Calculated properties

formula & symmetry & system & theory & remark & result & expt. \\
\hline
InY$_{6}$Te$_{5}$ & C2/m, no. 12 & - & r2SCAN+rVV10 & - & imaginary part of the interband dielectric function at 0.5 eV 13; imaginary part of the interband dielectric function at 0.75 eV 4.1; imaginary part of the interband dielectric function at 1 eV 4.2; imaginary part of the interband dielectric function at 1.25 eV 7.0; imaginary part of the interband dielectric function at 1.5 eV 9.3; imaginary part of the interband dielectric function at 2 eV 9.1 & - \\
SnCs$_{2}$Br$_{2}$Cl$_{4}$ & I4/mmm, no. 139 & iodine dopant on a bromine site, 1 in 8 & DFT (PBEsol) & - & ΔE$_{sub}$ 0.5 eV & - \\
CaCuFeGe2 & I-4m2 & - & AM05 & not the ground state & net spin moment 0.4 μB/atom & - \\
X2-Y$_{2}$SiO$_{5}$ & - & - & r2SCAN meta-GGA & - & C44 60.1 GPa; C55 77.8 GPa; C66 49.5 GPa; C15 -11.7 GPa; C25 -2.0 GPa; C35 24.4 GPa & - \\
InPt$_{2}$Sc$_{3}$ & P4/mmm, no. 123 & - & r2SCAN meta-GGA & - & bulk modulus K 106 GPa & - \\
HfGd$_{3}$O$_{5}$N & Cmc2$_{1}$, no. 36 & (310) slab & r2SCAN meta-GGA & - & surface energy σ 1.2 J/m² & - \\
GaScTe$_{3}$ & Pnma, no. 62 & - & r2SCAN+rVV10 & - & average Bader volume of Sc 11.8 Å³; average Bader volume of Ga 17.6 Å³; average Bader volume of Te 42.6 Å³ & - \\
delafossite GaCuO$_{2}$ & R-3m, no. 166 & oxygen-site vacancy, in the growth that favours it most & r2SCAN with HSE06 band edges & further charges may be stable & ΔE$_{f}$(q = +2) with the Fermi energy at the VBM 2.20 eV; ΔE$_{f}$(q = +1) with the Fermi energy at the VBM 2.60 eV; ΔE$_{f}$(q = 0) with the Fermi energy at the VBM 3.30 eV & - \\
AlB2-type MnB$_{2}$ & - & -0.75% uniaxial strain along [1-100] & DFT (PBEsol) & - & computed electronic band gap 0.0 eV & unstrained MnB2 (P6/mmm): band gap = 0 eV (a metal, no gap) \\
TiCo$_{2}$Si$_{2}$ & I4/mmm, no. 139 & on the lattice of Co2HfSi2 & AM05 & - & density of states within about 0.2 eV of the Fermi energy 0.609 states/eV per atom & - \\
Cd$_{3}$HgS$_{4}$ & P-43m, no. 215 & - & r2SCAN and r2SCAN+rVV10 & - & highest polar LO phonon frequency 289 cm-1 & - \\
PtO$_{2}$ & - & freestanding sheet & HSE06@PBE & - & computed smallest direct gap 3.830 eV & - \\